Computed values

HSE06 hybrid DFT run on NbSbO₅ [#9] finished: volume of the conventional unit cell (Z = 4) = 329.0 Å³
PET-MAD-S 1.6 (machine-learned potential) run on orthorhombic Ti₃Sn finished: volume of the conventional unit cell (16 atoms) = 287.6 Å³
SG4 run on YNiPb2 [Cmcm] finished: volume of the conventional unit cell = 375.9 Å³, number of atoms in the cell = 16
r2SCAN meta-GGA run on LaNi₂RuB₂ [#65] finished: volume of the conventional unit cell = 147.0 Å³, number of formula units Z = 2, volume per atom = 12.25 Å³
r2SCAN meta-GGA run on Mg₂Sc₂Pt₄B [#139] finished: volume of the conventional unit cell (18 atoms) = 291.2 Å³
r2SCAN+rVV10 run on Zn₃HfPN₅ [#33] finished: volume of the conventional unit cell = 458.4 Å³, number of formula units Z = 4
r2SCAN meta-GGA run on Cu₂BeGeS₄ [#82] finished: volume of the conventional unit cell (16 atoms) = 274.1 Å³
HSEsol run on Zr₃Bi₂Ga [#63] finished: volume of the conventional unit cell = 553.1 Å³, number of formula units Z = 4
r2SCAN meta-GGA run on Fe₅Si₃ [#55] finished: volume of the conventional unit cell (Z = 2) = 179.8 Å³
PET-OMat-S (machine-learned potential) run on Fe₃MnSi₄ [#146] finished: volume of the conventional unit cell (hexagonal axes) = 266.1 Å³, number of formula units Z = 3, volume per atom = 11.09 Å³
rVV10 run on C₆H₄ClNO₂ [#1] finished: volume of the conventional unit cell (14 atoms) = 152.3 Å³, volume per atom = 10.88 Å³
PBE+U run on Sb₂VMoO₈ [#7] finished: volume of the conventional unit cell (24 atoms) = 311.8 Å³
HISS+SOC run on Cd₂Hg₃STe₄ [#8] finished: volume of the conventional unit cell = 647.8 Å³, number of formula units Z = 2, volume per atom = 32.39 Å³
r2SCAN meta-GGA run on Ti2Nb2IrCu [P4/mmm] finished: volume of the conventional unit cell (6 atoms) = 94.92 Å³, volume per atom = 15.82 Å³
PET-OMAD-S (machine-learned potential) run on In₂Ga₂N₃As [#25] finished: volume of the conventional unit cell = 126.3 Å³, number of atoms in the cell = 8, volume per atom = 15.79 Å³
r2SCAN meta-GGA run on Mn4Ni3Be5 [P-6m2] finished: volume of the conventional unit cell = 127.8 Å³, number of atoms in the cell = 12, volume per atom = 10.65 Å³
r2SCAN+U run on Cs₃MoO₅ [#72] finished: volume of the conventional unit cell (36 atoms) = 842.8 Å³
DFT (PBEsol) run on MgHf₃N [#221] finished: volume of the conventional unit cell = 86.62 Å³, number of atoms in the cell = 5
DFT (PBEsol) run on rocksalt ScS [#225] finished: volume of the conventional unit cell = 136.2 Å³, number of formula units Z = 4
DFT (PBEsol) run on BaN₆ [#11] finished: volume of the conventional unit cell (14 atoms) = 221.3 Å³
rev-vdW-DF2 run on Ba₅BiC₆H₆TeIF₁₀ [#143] finished: volume of the conventional unit cell (30 atoms) = 503.4 Å³, volume per atom = 16.78 Å³
TPSS run on Mg4HfN4 [P-43m] finished: volume of the conventional unit cell = 118.6 Å³, number of formula units Z = 1
vdW-DF3-opt1 run on Ta₂Se [#129] finished: volume of the conventional unit cell = 112.0 Å³, number of atoms in the cell = 6, volume per atom = 18.67 Å³
r2SCAN meta-GGA run on Ba₂MgMoO₆ [#225] finished: volume of the conventional unit cell (40 atoms) = 530.5 Å³